First-principles data

LiNd3YbNiO8 (C2) by r²SCAN+U (remark: 4f moments left out) -> magnetic moment per formula unit 0.00 μB
SrMoFe (P4/nmm) by r2SCAN (remark: the magnetic order is undecided) -> magnetic moment per formula unit 2.86 μB
K2Be2O3 (I2_13) by r2SCAN -> magnetic moment per formula unit 0.00 μB
Tl3Mg2F7 (I4/mmm) by r2SCAN -> magnetic moment per formula unit 0.00 μB
Gd4CoCl5 (C2/m) by r²SCAN+rVV10 -> magnetic moment per formula unit 0.00 μB
CsCrNbCl6 (Cc) by r²SCAN+U+rVV10 -> magnetic moment per formula unit 0.00 μB
Li2MnV3O8 (P6_3mc) by AM05 (remark: another spin order may be lower) -> magnetic moment per formula unit 7.90 μB
LuRu (Pm-3m) by PBE -> magnetic moment per formula unit 0.00 μB
InAlSb2 (Pna2_1) by r²SCAN+rVV10 -> magnetic moment per formula unit 0.00 μB
Ti2Co (Fd-3m) by PBEsol -> magnetic moment per formula unit 0.00 μB
Fe4Co4Si3Ge (Pm) by PBEsol (remark: another spin order may be lower) -> magnetic moment per formula unit 8.41 μB
Li5CuS3 (Imm2) by HSE06 -> magnetic moment per formula unit 0.00 μB